Simulation summary

Dy3ReO7 in C2221, no. 20 (for T = 300 K) was studied in r²SCAN, where its cubic forces at classical thermal displacements percent of harmonic equals 15, its four phonon percent of heat carrying phonons scattering equals 9 and its tunnelling percent of conductivity equals 16.
Within r2SCAN+rVV10, chalcopyrite CuGaTe2 (for T = 600 K) is found to have a cubic forces at classical thermal displacements percent of harmonic of 30, a four phonon percent of heat carrying phonons scattering of 27 and a tunnelling percent of conductivity of 3.
fluorcaphite (SrCa4(PO4)3F) (for T = 600 K) was studied in r²SCAN, where its cubic forces at classical thermal displacements percent of harmonic equals 19, its four phonon percent of heat carrying phonons scattering equals 34 and its tunnelling percent of conductivity equals 72.
Within r2SCAN+U, InV2O6 in P-1, no. 2 (for T = 600 K) is found to have a cubic forces at classical thermal displacements percent of harmonic of 21, a four phonon percent of heat carrying phonons scattering of 11 and a tunnelling percent of conductivity of 31.
Within r²SCAN, Li4Ta3NbO12 in R3, no. 146 (for T = 600 K) is found to have a cubic forces at classical thermal displacements percent of harmonic of 22, a four phonon percent of heat carrying phonons scattering of 12 and a tunnelling percent of conductivity of 33.
Tl2Cu2NpS4 in C2/m (at 300 K) was studied in r²SCAN, where its cubic forces at classical thermal displacements percent of harmonic equals 23, its four phonon percent of heat carrying phonons scattering equals 26 and its tunnelling percent of conductivity equals 19.
SrCa4P8 in C2/m, no. 12 (for T = 600 K) was studied in r²SCAN, where its cubic forces at classical thermal displacements percent of harmonic equals 25, its four phonon percent of heat carrying phonons scattering equals 12 and its tunnelling percent of conductivity equals 12.
kotoite-type Mn3(BO3)2 (for T = 600 K) was studied in r2SCAN+U, where its cubic forces at classical thermal displacements percent of harmonic equals 20, its four phonon percent of heat carrying phonons scattering equals 13 and its tunnelling percent of conductivity equals 25.
Zr3Pd4Bi2Sb2 in I-42m, no. 121 (for T = 300 K) was studied in r²SCAN, where its cubic forces at classical thermal displacements percent of harmonic equals 16, its four phonon percent of heat carrying phonons scattering equals 3 and its tunnelling percent of conductivity equals 2.
Within r²SCAN, ZnPd2PtO6 in Cmmm, no. 65 (for T = 600 K) is found to have a cubic forces at classical thermal displacements percent of harmonic of 18, a four phonon percent of heat carrying phonons scattering of 17 and a tunnelling percent of conductivity of 5.
CdGa4P4S in R3m, no. 160 (for T = 600 K) was studied in r²SCAN, where its cubic forces at classical thermal displacements percent of harmonic equals 22, its four phonon percent of heat carrying phonons scattering equals 26 and its tunnelling percent of conductivity equals 1.
Within r²SCAN, Cu3Mo2O9 in P-1, no. 2 (for T = 300 K) is found to have a cubic forces at classical thermal displacements percent of harmonic of 16.
Within r2SCAN+U, Mn(PO4)F in P-1, no. 2 (for T = 600 K) is found to have a cubic forces at classical thermal displacements percent of harmonic of 20, a four phonon percent of heat carrying phonons scattering of 15 and a tunnelling percent of conductivity of 10.
CsB3O5 in P212121, no. 19 (for T = 300 K) was studied in r²SCAN, where its cubic forces at classical thermal displacements percent of harmonic equals 11.
Ca2ZnAsN in P21/m, no. 11 (for T = 300 K) was studied in r²SCAN, where its cubic forces at classical thermal displacements percent of harmonic equals 19, its four phonon percent of heat carrying phonons scattering equals 5 and its tunnelling percent of conductivity equals 4.
MnFeTi2O6 in P1, no. 1 (for T = 600 K) was studied in r2SCAN+U, where its cubic forces at classical thermal displacements percent of harmonic equals 22, its four phonon percent of heat carrying phonons scattering equals 11 and its tunnelling percent of conductivity equals 21.
Within r2SCAN+rVV10, SrCaMgSbAs in Cmc21 (at 300 K) is found to have a cubic forces at classical thermal displacements percent of harmonic of 18, a four phonon percent of heat carrying phonons scattering of 8 and a tunnelling percent of conductivity of 4.
Mg2FeTeO6 in P1, no. 1 (for T = 300 K) was studied in r2SCAN+U, where its cubic forces at classical thermal displacements percent of harmonic equals 15, its four phonon percent of heat carrying phonons scattering equals 4 and its tunnelling percent of conductivity equals 3.
BaGa2GeSe6 in P1, no. 1 (for T = 300 K) was studied in r2SCAN+rVV10, where its cubic forces at classical thermal displacements percent of harmonic equals 18, its four phonon percent of heat carrying phonons scattering equals 13 and its tunnelling percent of conductivity equals 15.
TaFeRuGa in F-43m, no. 216 (for T = 300 K) was studied in r²SCAN, where its cubic forces at classical thermal displacements percent of harmonic equals 10, its four phonon percent of heat carrying phonons scattering equals 5 and its tunnelling percent of conductivity equals 0.00.
Cu4ZrTe4 in I-42m, no. 121 (for T = 300 K) was studied in r2SCAN+rVV10, where its cubic forces at classical thermal displacements percent of harmonic equals 19, its four phonon percent of heat carrying phonons scattering equals 10 and its tunnelling percent of conductivity equals 2.
SnP2Se6 in R3 (at 600 K) was studied in r2SCAN+rVV10, where its cubic forces at classical thermal displacements percent of harmonic equals 24, its four phonon percent of heat carrying phonons scattering equals 12 and its tunnelling percent of conductivity equals 10.
Within r²SCAN, CoGa2Se4 in I-4, no. 82 (for T = 300 K) is found to have a cubic forces at classical thermal displacements percent of harmonic of 18, a four phonon percent of heat carrying phonons scattering of 7 and a tunnelling percent of conductivity of 1.
NbSiO4 in I41/amd (at 600 K) was studied in r²SCAN, where its cubic forces at classical thermal displacements percent of harmonic equals 16, its four phonon percent of heat carrying phonons scattering equals 10 and its tunnelling percent of conductivity equals 6.
Cu6TaNbTe8 in P-4m2, no. 115 (for T = 600 K) was studied in r2SCAN+rVV10, where its cubic forces at classical thermal displacements percent of harmonic equals 27, its four phonon percent of heat carrying phonons scattering equals 15 and its tunnelling percent of conductivity equals 4.
MnOF in Imma (at 600 K) was studied in r2SCAN+U, where its cubic forces at classical thermal displacements percent of harmonic equals 24, its four phonon percent of heat carrying phonons scattering equals 24 and its tunnelling percent of conductivity equals 10.
Within r²SCAN, Ga2S3 in Imm2, no. 44 (for T = 300 K) is found to have a cubic forces at classical thermal displacements percent of harmonic of 18, a four phonon percent of heat carrying phonons scattering of 12 and a tunnelling percent of conductivity of 1.
NbS2Cl2 in C2/m, no. 12 (for T = 300 K) was studied in r2SCAN+rVV10, where its cubic forces at classical thermal displacements percent of harmonic equals 15, its four phonon percent of heat carrying phonons scattering equals 6 and its tunnelling percent of conductivity equals 2.
Within r2SCAN+rVV10, SiS in Cmc21, no. 36 (for T = 600 K) is found to have a cubic forces at classical thermal displacements percent of harmonic of 21, a four phonon percent of heat carrying phonons scattering of 31 and a tunnelling percent of conductivity of 3.
Within r²SCAN, CaAl2Si2O8 in P-3c1 (at 600 K) is found to have a cubic forces at classical thermal displacements percent of harmonic of 19, a four phonon percent of heat carrying phonons scattering of 12 and a tunnelling percent of conductivity of 13.
Within r²SCAN, Ca3Ga2Sn2SiO12 in I41/acd (at 600 K) is found to have a cubic forces at classical thermal displacements percent of harmonic of 20, a four phonon percent of heat carrying phonons scattering of 9 and a tunnelling percent of conductivity of 28.
Ba3Se2S in P-3m1, no. 164 (for T = 600 K) was studied in r2SCAN+rVV10, where its cubic forces at classical thermal displacements percent of harmonic equals 28, its four phonon percent of heat carrying phonons scattering equals 17 and its tunnelling percent of conductivity equals 6.